r2SCAN+rVV10 predicts that amorphous (Al₂O₃)₀.₃₆₁(SiO₂)₀.₃₆₁(B₂O₃)₀.₁₄₃(ZrO₂)₀.₁₃₅ (remark: a learned potential made the glass) has a phonon heat capacity C_v(100 K) in the harmonic approximation of 0.245 J/g·K, a phonon heat capacity C_v(150 K) in the harmonic approximation of 0.396 J/g·K, a phonon heat capacity C_v(200 K) in the harmonic approximation of 0.527 J/g·K, a phonon heat capacity C_v(250 K) in the harmonic approximation of 0.635 J/g·K, a phonon heat capacity C_v(300 K) in the harmonic approximation of 0.724 J/g·K and a phonon heat capacity C_v(400 K) in the harmonic approximation of 0.855 J/g·K.
GW (G0W0 from r2SCAN) gives VSe (P6₃/mmc) a calculated E_g^dir of 1.84 eV, a calculated band gap in the presence of spin-orbit coupling of 1.78 eV, a quasiparticle weight at the valence band maximum of 0.69 and a quasi-particle pole strength at the conduction band bottom of 0.68.